BSe (Fmm2) was studied in rVV10, where its cell volume V (16 atoms) equals 269.0 Å³ and its volume per atom equals 16.81 Å³.

Within GGA-PBEsol, ZrMo4 (R-3m) is found to have a unit cell volume (hexagonal axes, 15 atoms) of 243.8 Å³ and a volume per atom of 16.25 Å³.

Within HSE, In8Bi4SeS3 (C222) is found to have a unit-cell volume of 858.6 Å³, a number of formula units Z of 2 and a volume per atom of 26.83 Å³.

Within r²SCAN, ordered In0.8Al0.1Ga0.1P0.6Sb0.4 (C2) is found to have a unit cell volume (40 atoms) of 1123 Å³.